At the SCAN level, ZrSn2 (Fddd) shows a volume of the conventional unit cell of 540.6 Å³ and a number of atoms in the cell of 24.
At the PBE level, CsCl-type ZrCo shows a cell volume of 32.59 Å³, a number of atoms in the cell of 2 and a volume per atom of 16.30 Å³.
According to r2SCAN+rVV10, Rb4LuSbCl12 (P4/mmm) has a volume of the conventional unit cell (Z = 1) of 511.2 Å³.
According to r2SCAN+U, ZnMnSi$_{2}$O$_{6}$ (P2$_{1}$/c) has a unit-cell volume of 438.4 Å³ and a number of atoms in the cell of 40.
At the r2SCAN level, BaPt2Si2 (Fddd) shows a cell volume (40 atoms) of 876.4 Å³.
At the PBEsol level, Hf$_{3}$Ru$_{4}$In (C2/m) shows a unit cell volume of 261.7 Å³ and a number of atoms in the cell of 16.
According to r2SCAN, Sr$_{2}$Fe$_{2}$As$_{3}$P (Pm) has a volume of the unit cell of 349.0 Å³, a number of atoms in the cell of 16 and a volume per atom of 21.81 Å³.
At the SevenNet-l3i5 (machine-learned potential) level, Ta$_{2}$CuNiAl$_{8}$ (P4/mmm) shows a cell volume of 220.6 Å³, a number of atoms in the cell of 12 and a volume per atom of 18.39 Å³.
At the rigid-ion Morse (force field) level, SrTiO$_{3}$ (P6$_{3}$/mmc) shows a unit cell volume of 377.3 Å³ and a number of formula units Z of 6.
According to r2SCAN, Zr$_{4}$TlC$_{3}$ (P6$_{3}$/mmc) has a conventional cell volume (16 atoms) of 253.1 Å³ and a volume per atom of 15.82 Å³.
According to r2SCAN, La$_{2}$Mg$_{4}$IrPt (Amm2) has a cell volume V of 371.2 Å³ and a number of atoms in the cell of 16.
At the r2SCAN level, Li3VO4 (Pmn21) shows a volume of the conventional unit cell (Z = 2) of 167.5 Å³.
According to PET-OMAD-S (machine-learned potential), Tl$_{6}$Sb$_{5}$Bi (P$\bar{4}$m2) has a unit-cell volume of 446.5 Å³ and a number of atoms in the cell of 12.
According to r2SCAN, halite (NaCl) has a conventional cell volume of 175.6 Å³, a number of formula units Z of 4 and a volume per atom of 21.95 Å³.
At the PBE level, BiScO$_{3}$ (R3c) shows a cell volume (hexagonal axes) of 422.7 Å³, a number of atoms in the cell of 30 and a volume per atom of 14.09 Å³.
At the PBEsol level, Sn$_{5}$Ge$_{3}$ (P1) shows a cell volume V of 212.5 Å³ and a number of formula units Z of 1.
At the MACE-MPA-0 (machine-learned potential) level, CaCN$_{2}$ (R$\bar{3}$m) shows a cell volume (hexagonal axes, Z = 3) of 180.7 Å³.
At the HSE12s level, ZrVCu$_{2}$Si$_{4}$ (P4mm) shows a unit cell volume of 111.3 Å³, a number of atoms in the cell of 8 and a volume per atom of 13.91 Å³.
At the optB88-vdW level, Ti$_{3}$GeO$_{8}$ (Cm) shows a volume of the unit cell of 288.5 Å³ and a number of atoms in the cell of 24.
According to PBE, In3Al2Sb5 (I-4m2) has a unit cell volume of 676.1 Å³ and a number of atoms in the cell of 20.
According to r2SCAN+rVV10, GaAlTeS (P3m1) has a volume of the unit cell of 104.3 Å³ and a number of formula units Z of 1.
At the OFR2 level, HgAl2 (Fm-3m) shows a unit cell volume of 241.6 Å³, a number of atoms in the cell of 12 and a volume per atom of 20.13 Å³.
According to r2SCAN, Pt$_{6}$CuIn (P4/mmm) has a cell volume (Z = 1) of 122.6 Å³.
According to r2SCAN, Rb$_{2}$K$_{2}$Mg$_{2}$SnSi (Amm2) has a unit-cell volume of 621.7 Å³ and a number of atoms in the cell of 16.